Within r²SCAN, intermetallic Fe5Pd (P4/nmm, tetragonal) is found to have a unit cell volume of 148.8 Å³ and a number of atoms in the cell of 12.

barium zirconium oxide (Ba4Zr3O10) (I4/mmm, tetragonal) was studied in MACE-MPA-0 (machine-learned potential), where its unit-cell volume (Z = 2) equals 555.2 Å³.

Within r²SCAN, TiSe2 (R-3m) is found to have a conventional cell volume (hexagonal axes) of 230.3 Å³ and a number of formula units Z of 3.

Within r²SCAN, intermetallic TiCu2Zn3 (P-3m1, trigonal) is found to have a volume of the unit cell (Z = 1) of 81.84 Å³.